Computed values

Within r²SCAN+U, Na2Li3FeO4 (space group Pnnm) is found to have a S_vib(50 K) of 8 J/(mol K), a S_vib(100 K) of 39 J/(mol K), a S_vib(200 K) of 117 J/(mol K), a S_vib(298 K) of 186 J/(mol K), a S_vib(600 K) of 337 J/(mol K) and a S_vib(1000 K) of 458 J/(mol K).

CoTe6O13 (space group P-1) was studied in r²SCAN+U, where its S_vib(50 K) equals 46 J/(mol K), its S_vib(100 K) equals 138 J/(mol K), its S_vib(200 K) equals 318 J/(mol K), its S_vib(298 K) equals 464 J/(mol K), its S_vib(600 K) equals 768 J/(mol K) and its S_vib(1000 K) equals 1012 J/(mol K).

YAuGe (space group P63mc) was studied in r2SCAN, where its S_vib(50 K) equals 20.1 J/(mol K), its S_vib(100 K) equals 51.3 J/(mol K), its S_vib(200 K) equals 95.7 J/(mol K), its S_vib(298 K) equals 123.9 J/(mol K), its S_vib(600 K) equals 175.2 J/(mol K) and its S_vib(1000 K) equals 213.3 J/(mol K).

BeGeAsP (space group Cc) was studied in r2SCAN, where its S_vib(50 K) equals 6.0 J/(mol K), its S_vib(100 K) equals 23.6 J/(mol K), its S_vib(200 K) equals 60.0 J/(mol K), its S_vib(298 K) equals 90.0 J/(mol K), its S_vib(600 K) equals 152.4 J/(mol K) and its S_vib(1000 K) equals 202.0 J/(mol K).

Within r2SCAN, Li3LaBi2 (space group P-3m1) is found to have a S_vib(50 K) of 34.8 J/(mol K), a S_vib(100 K) of 85.8 J/(mol K), a S_vib(200 K) of 162.6 J/(mol K), a S_vib(298 K) of 216.0 J/(mol K), a S_vib(600 K) of 316.2 J/(mol K) and a S_vib(1000 K) of 391.2 J/(mol K).

SrV6O11 (space group Cc) was studied in r²SCAN+U, where its S_vib(50 K) equals 13 J/(mol K), its S_vib(100 K) equals 63 J/(mol K), its S_vib(200 K) equals 194 J/(mol K), its S_vib(298 K) equals 315 J/(mol K), its S_vib(600 K) equals 585 J/(mol K) and its S_vib(1000 K) equals 803 J/(mol K).

CaFe3O(PO4)3 (space group P21/m) was studied in r²SCAN+U, where its S_vib(50 K) equals 18 J/(mol K), its S_vib(100 K) equals 76 J/(mol K), its S_vib(200 K) equals 210 J/(mol K), its S_vib(298 K) equals 330 J/(mol K), its S_vib(600 K) equals 602 J/(mol K) and its S_vib(1000 K) equals 834 J/(mol K).

Within r²SCAN+U, AgCoF5 (space group C2/c) is found to have a S_vib(50 K) of 18.9 J/(mol K), a S_vib(100 K) of 58.1 J/(mol K), a S_vib(200 K) of 130.2 J/(mol K), a S_vib(298 K) of 186.2 J/(mol K), a S_vib(600 K) of 297.5 J/(mol K) and a S_vib(1000 K) of 384.3 J/(mol K).